BN(0001) (P6₃/mmc)/1L-ZrS₂ by r2SCAN+rVV10 (remark: an idealized interface; this method failed its lab check) => inverse interfacial capacitance density at fixed ionic positions 7.6 m²/F, additional equivalent oxide thickness (EOT) with clamped ions 2.6 Å